Computed values

When the (201) surface of ZnSb2O6 (space group P42/mnm) is calculated with r2SCAN, the surface energy is 1.41 J/m2.
We ran r2SCAN+rVV10 on Janus SnSeS (space group #156) (at 600 K) and found that its lattice thermal conductivity along the a axis within a single 100 nm grain is 4.0 W/m·K, its κ_L along b in a single 100 nm grain is 4.0 W/m·K and its intragrain lattice thermal conductivity along c for a grain size of 100 nm is 0.50 W/m·K.
We ran r2SCAN with HSE06 band edges on Si vacancy in BaBe2Si2O7 (space group Pmn21) (remark: further charges may be stable) and found that its zero-phonon transition energy for hole capture by the q = -3 defect is 4.19 eV, its reorganization energy for hole capture by the q = -3 defect is 2.71 eV, its mean phonon energy E_ph for capture of a hole by the -3 charge state is 27 meV, its lower bound to the Huang-Rhys S factor for hole capture at a centre in charge state -3 is 100.4, its classical barrier height E_b for nonradiative h⁺ capture at q = -3 is 0.20 eV and its luminescence band maximum for radiative capture of a hole by the defect with charge -3 is 1.48 eV.
When tetragonal Al6Co4NbTa (space group #139) (+1% biaxial strain in the (100) plane) is calculated with r2SCAN, the softest optical mode frequency at q = 0 (negative if unstable) is 114.7 cm⁻¹.
We ran r2SCAN+rVV10 on Na2AcPaSe4 (space group P2/m) and found that its formation energy is -1.71 eV per atom.
We ran r2SCAN on a dilute Sn solute in L10 NiCu (space group P4/mmm) (remark: it replaces Cu) and found that its E_sol at the solubility limit is 0.11 eV and its ΔV is 8.4 Å³ per solute atom.
We ran r2SCAN on AgTiO(AsO4) (space group C2/c) and found that its electronic band gap at the r2SCAN level without SOC is 1.80 eV.
When monoclinic GaYRb2Br6 (space group #14) is calculated with r2SCAN+rVV10, the valence-band hole effective mass at an angle of 9° to the reciprocal axis a* is 1.0 m_0, the hole band mass in a direction inclined at 9° to [001] is 1.1 m_0 and the m*_h,b is 1.6 m_0.
When tetragonal AgPd6Ti (space group #123) is calculated with r2SCAN, the intraband plasma frequency is 4.30 eV, the square root of the mean-square Fermi velocity is 3.81 ×10⁵ m/s, the ρλ is 11.8 ×10⁻¹⁶ Ω m², the ω_p,min is 4.01 eV, the Drude plasma energy (maximum over directions) is 4.44 eV and the best-axis ρλ is 11.8 ×10⁻¹⁶ Ω m².
When tetragonal PbSr3Te4(110) surface (space group #123) (6.6 Å film) is calculated with r2SCAN, the surface energy is 0.28 J/m2.
We ran PET-MAD-S 1.6+D3(BJ) (machine-learned potential) on triclinic C14H16N2O6 (space group #2) (at 8 GPa) and found that its softest optical mode frequency at q = 0 (negative if unstable) is 120.9 cm⁻¹.
When cubic Bi4Au3La3 (space group #220) (at 600 K) is calculated with r2SCAN+rVV10, the percentage ratio of third-order to harmonic forces under classical thermal sampling is 28, the percent 4-phonon contribution to τ⁻¹ of heat-carrying phonons is 8 and the percentage of lattice thermal conductivity from wave-like tunnelling is 16.